With r2SCAN+U, we obtain for orthorhombic Fe2O3 [Cmc21, no. 36] a density of 3.33 g/cm³ and an energy above the convex hull of competing phases of 145 meV atom⁻¹. Experiment gives Fe2O3 (hexagonal, R-3c) a density of 5.25 g/cm³ (298 K). Calculations on hexagonal ErCo6Ge6 [P6/mmm, no. 191] with r²SCAN yield a density of 9.24 g/cm³. Calculations on amorphous Pb49Bi28Ga23 oxide with r2SCAN+rVV10 (remark: a learned potential made the glass) yield a density of 7.800 g/cm³, an elastic modulus of 36.950 GPa, an average cation coordination of 4.286, a mean bond length ⟨d⟩ of 2.201 angstrom and an energy of formation of -1.408 eV atom⁻¹. Calculations on monoclinic Ta4GeSn3 [Cm, no. 8] with r²SCAN yield a density of 12.44 g/cm³, a mean nearest-neighbour distance of 2.796 angstrom, an a-axis lattice constant of 9.878 angstrom, a b lattice parameter of 5.895 angstrom, a c-axis length of 5.307 angstrom and an angle β between the conventional lattice vectors a and c of 95.16 degrees. Calculations on Fe78Zr7B15 metallic glass with r²SCAN (remark: a learned potential made the glass) yield a density of 7.342 g/cm³ and an energy of formation of 0.021 eV atom⁻¹. With r2SCAN+rVV10, we obtain for rock-salt ScAs a density of 4.90 g/cm³, an energy above the convex hull of competing phases of -405 meV atom⁻¹, an E_coh per atom of 5.25 eV atom⁻¹ and a N(EF) of 0.11 per eV per atom. As measured, it has a cohesive energy of 945 kJ/mol (heats of formation). Calculations on orthorhombic NaGaOSe [Pmc21, no. 26] with r²SCAN (remark: elastically unstable) yield a density of 3.90 g/cm³. Calculations on monoclinic BeV2O6 [C2/c, no. 15] with r²SCAN yield a density of 2.54 g/cm³. Calculations on orthorhombic CsZnScS3 [Pnma, no. 62] with r2SCAN+rVV10 yield a density of 3.68 g/cm³, an energy above the convex hull of competing phases of 33 meV atom⁻¹ and an E_coh per atom of 4.31 eV atom⁻¹. Calculations on Cu56Ca32B12 metallic glass with r²SCAN (remark: a learned potential made the glass) yield a density of 4.507 g/cm³ and an energy of formation of 0.003 eV atom⁻¹. With r²SCAN, we obtain for trigonal LaZr2N3 [P-3m1, no. 164] a density of 7.33 g/cm³, an energy above the convex hull of competing phases of -7 meV atom⁻¹, an E_coh per atom of 6.78 eV atom⁻¹ and a N(EF) of 0.29 per eV per atom. Calculations on amorphous 68.8SiO2·27.1MgO·4.2La2O3 with r2SCAN+rVV10 (remark: a learned potential made the glass) yield a density of 2.92 g/cm³. With r²SCAN, we obtain for Co77Ta16B7 metallic glass (remark: a learned potential made the glass) a density of 10.764 g/cm³, a mean coordination number of 12.285, a mean bond length ⟨d⟩ of 2.537 angstrom and an energy of formation of 0.045 eV atom⁻¹. With r²SCAN, we obtain for rhombohedral Sr3Ca5 [R-3m, no. 166] a density of 2.00 g/cm³. Calculations on hexagonal LaCo4B [P6/mmm, no. 191] with r²SCAN yield a density of 8.20 g/cm³, an energy above the convex hull of competing phases of 96 meV atom⁻¹, an E_coh per atom of 4.94 eV atom⁻¹ and a N(EF) of 0.56 per eV per atom. Calculations on cubic LiZr3O [Pm-3m, no. 221] with r²SCAN yield a density of 5.56 g/cm³, an E_coh per atom of 5.26 eV atom⁻¹ and a N(EF) of 0.546 per eV per atom.